Calculated properties

GGA-PBEsol predicts that CaSr4Te5 (I4/mmm) has a min. optical phonon freq. at Γ (imag. as negative) of 30.54 cm-1, an average ε∞ of 6.336 and a long-wavelength index of refraction (isotropic average) of 2.517.
PET-OMAD-S (machine-learned potential) predicts that Ir3Sc (Pm-3m) (on the lattice of TiIr3) has a min. optical phonon freq. at Γ (imag. as negative) of 138.9 cm-1.
optB88-vdW predicts that Au2BiNi3 (P-6m2) has a min. optical phonon freq. at Γ (imag. as negative) of 14.79 cm-1.
PET-MAD-S 1.6 (machine-learned potential) predicts that Al2Au2BaMg (P-3m1) has a min. optical phonon freq. at Γ (imag. as negative) of 54.88 cm-1.
HSE gives Rh2TaZr (P4/mmm) a min. optical phonon freq. at Γ (imag. as negative) of 94.61 cm-1.
GGA-PBEsol predicts that BS3Sc4 (Cmmm) has a min. optical phonon freq. at Γ (imag. as negative) of 158.8 cm-1, an e-ph coupling constant of 0.225 and an average distance an electron travels between collisions at 300 K of 11.27 nm.
EAM (force field) gives WCo2Ni (I4/mmm) (remark: doubtful: it relaxed to a cell whose proportions differ from the given one's by over 8%) a min. optical phonon freq. at Γ (imag. as negative) of 126.6 cm-1.
r²SCAN predicts that In2O8PW (Cmmm) has a min. optical phonon freq. at Γ (imag. as negative) of 60.83 cm-1.
GFN1-xTB (tight binding) predicts that GaPd8 (I4/mmm) has a min. optical phonon freq. at Γ (imag. as negative) of 86.57 cm-1.
MACE-MPA-0 (machine-learned potential) predicts that CTiY (P4/nmm) has a min. optical phonon freq. at Γ (imag. as negative) of 119.7 cm-1.
PET-OMAD-S (machine-learned potential) predicts that TaNbPd4 (Pmmm) has a min. optical phonon freq. at Γ (imag. as negative) of 76.16 cm-1.
r²SCAN predicts that GaGeSb (P-3m1) has a min. optical phonon freq. at Γ (imag. as negative) of 44.34 cm-1.
r²SCAN gives C2VW2 (Immm) a min. optical phonon freq. at Γ (imag. as negative) of 135.8 cm-1.
GGA-PBEsol gives N2Sc4SeSn (P-6m2) a min. optical phonon freq. at Γ (imag. as negative) of 74.28 cm-1, a phonon contribution to the basal-plane electrical resistivity at 300 K of 14.58 μΩ-cm, an e-ph coupling constant of 0.230 and an average distance an electron travels between collisions at 300 K of 9.281 nm.
MACE-MPA-0 (machine-learned potential) gives CLu4NO2 (I4/mmm) a min. optical phonon freq. at Γ (imag. as negative) of 113.0 cm-1.
r²SCAN gives Ga3P2As (C222) a min. optical phonon freq. at Γ (imag. as negative) of 88.78 cm-1, a lattice thermal conductivity (κxx + κyy + κzz)/3 at 300 K of 40.77 W/m·K and an orientation-averaged phonon thermal conductivity at 300 K for isotopically pure material of 41.95 W/m·K.
r²SCAN+D3(BJ) gives rubidium hydrogen sulfide (Cmcm) (-2% biaxial strain in the (001) plane) a min. optical phonon freq. at Γ (imag. as negative) of 52.30 cm-1, an average ε∞ of 2.805 and a long-wavelength index of refraction (isotropic average) of 1.675.
GGA-PBEsol predicts that AsSc2Te (P6_3/mmc) (-3% biaxial strain in the (0001) plane, other dimensions held) has a min. optical phonon freq. at Γ (imag. as negative) of 89.16 cm-1.
GGA-PBEsol gives InGa5P4As2 (P1) a min. optical phonon freq. at Γ (imag. as negative) of 63.42 cm-1.
r²SCAN gives PdSbSr (P-6m2) (+3% uniaxial strain along [1-100], other dimensions held) a min. optical phonon freq. at Γ (imag. as negative) of 90.05 cm-1.
r²SCAN gives Al2CdSe2Te2 (C2) a min. optical phonon freq. at Γ (imag. as negative) of 53.73 cm-1.
GGA-PBEsol predicts that As2SiSn (I-42d) has a min. optical phonon freq. at Γ (imag. as negative) of 31.93 cm-1.
GGA-PBEsol predicts that Fe2SnZr2 (Cmmm) has a min. optical phonon freq. at Γ (imag. as negative) of 110.6 cm-1.
PET-MAD-S 1.6 (machine-learned potential) gives CaIrLaSr2 (P4/mmm) a min. optical phonon freq. at Γ (imag. as negative) of 37.55 cm-1.